Computed values

According to r2SCAN+rVV10, Al1 As3 In3 Li1 Se2 (001) in No. 44 has a surface energy per unit area of 0.49 J/m2.
According to r2SCAN meta-GGA, Co8 Ga1 Zr3 in No. 156 has a Fermi-level DOS projected onto Zr 4d orbitals (per eV per Zr atom) of 0.42, a Fermi-level DOS projected onto Co 3d orbitals (per eV per Co atom) of 0.84, a Fermi-level DOS projected onto Ga 4s orbitals (per eV per Ga atom) of 0.033 and a Fermi-level DOS projected onto Ga 4p orbitals (per eV per Ga atom) of 0.28.
According to r2SCAN meta-GGA, La1 Mg4 Rh1 in No. 51 has a stiffness matrix element C44 of 30.1 GPa, a stiffness matrix element C55 of 33.6 GPa and a stiffness matrix element C66 of 43.5 GPa.
According to GGA-PBEsol, ordered Cs1.5Rb0.5S in No. 115 (at 0.5 GPa) (remark: without LO-TO splitting) has a top zone-centre optical mode of 183 cm^-1.
At the r2SCAN meta-GGA level, Ag3 F1 O4 S1 in No. 215 shows a cv at 298 K of 0.398 J/g·K.
According to r2SCAN meta-GGA, Al2 Cu1 S1 Se3 in No. 1 has a bulk modulus divided by modulus of rigidity of 2.43, a P-wave velocity VP of 3.96 km s⁻¹, a shear-wave speed cs of 2.04 km s⁻¹, an average elastic wave velocity vm of 2.28 km s⁻¹, a Debye temperature TD of 239 K and a κL,min of 0.55 W/m·K.
At the r2SCAN meta-GGA level, Fr1 Se2 Y1 in No. 166 (-1.6% uniaxial strain along [11-20]) shows a minimum optical phonon frequency ω_min at the Γ point (imaginary modes negative) of 47.10 cm^-1.
At the r2SCAN with HSE06 band edges level, S on Si's site in Ag4CdSi2S7 in Cc (site 4a at 0.14 0.19 0.72, in the growth that favours it most) (remark: further charges may be stable) shows a formation energy E_f of the defect with charge +2 for a Fermi level at the top of the valence band of 1.79 eV, a formation energy E_f of the defect with charge +1 for a Fermi level at the top of the valence band of 1.30 eV, a formation energy E_f of the defect with charge 0 for a Fermi level at the top of the valence band of 1.19 eV, a formation energy E_f of the defect with charge -1 for a Fermi level at the top of the valence band of 2.88 eV and a formation energy E_f of the defect with charge -2 for a Fermi level at the top of the valence band of 4.16 eV.
According to r2SCAN + spin-orbit coupling, electrons in antifluorite Rb2Te in Fm-3m has a thermopower S with 1e+18 carriers/cm³ at 600 K of -436 μV K⁻¹, a thermopower S with 1e+19 carriers/cm³ at 600 K of -243 μV K⁻¹ and a thermopower S with 1e+20 carriers/cm³ at 600 K of -87 μV K⁻¹.
At the r2SCAN meta-GGA level, Au1 Ca2 Pd1 in No. 38 shows a net spin moment of 0.00 Bohr magnetons per atom.
According to r2SCAN meta-GGA, Au3 Ir1 Mg4 in No. 123 has a worst-axis ρ0λ of 13.6 ×10⁻¹⁶ Ω m².
At the B3LYP level, P replacing N in As4 Ga7 N3 in No. 146 (1 in 6) shows a theoretical largest Eg near the Fermi energy of 1.373 eV and a theoretical highest occupied to lowest unoccupied eigenvalue gap of 1.373 eV.
According to HSE06 hybrid DFT, Bi1 O2 in No. 87 has a theoretical bandgap energy of 0.00 eV. When Bi1 O2 (monoclinic, C2/c) is measured, the optical gap is 2.0 eV (powder, UV-Vis diffuse reflectance).
At the r2SCAN+rVV10 level, the Pnnm CrB4(100)/Pnnm RuSb2(010) interface shows a closest atomic contact across the interface of 2.33 Å and an interface dipole of -1.00 eV.
According to revTPSS, Co2 Rh1 Ta1 in No. 123 (remark: doubtful: it includes the strain energy of another functional's geometry) has a formation energy of -0.33 eV per atom.
According to GGA-PBEsol, YV2Sn2 in I4/mmm has a cell volume per atom of 20.2 Å3/atom.